[DFT-LDA] SnCdO₂ [P2₁/m, No. 11]: conventional cell volume = 131.9 Å³, number of formula units Z = 2
[r²SCAN] BaYCuFeO5 [P4/nmm]: conventional cell volume (Z = 2) = 228.4 Å³, volume per atom = 12.69 Å³